Q: What does PBEsol give for Ti2Au (space group I4/mcm)?
A: The ħω_p (directional average) is 3.047 eV, the Drude ħω_p (ab-plane component) is 2.792 eV, the ωp ∥ c is 3.502 eV, the directionally averaged resistivity–mean free path product is 11.81 10⁻¹⁶ Ω m², the basal-plane ρλ is 14.47 10⁻¹⁶ Ω m² and the ρλ product along [001] is 8.631 10⁻¹⁶ Ω m².

Task: estimate the HSE06 result for BiAlS3 (space group P21/m) (remark: doubtful).
Answer: electron effective mass m* 0.34 mₑ

Q: What does HSE06 give for ZrAl3-type Pd3In (+2% uniaxial strain along [001])?
A: The density of states within about 0.2 eV of the Fermi energy is 0.150 states/eV per atom, the E(ε) − E(0) is 1.571 meV atom⁻¹ and the uniaxial normal stress (compression negative) is 1.510 GPa.

Task: estimate the SCAN result for Ba2V2Te2O11 (space group P21/m).
Answer: formation energy -2.38 eV atom⁻¹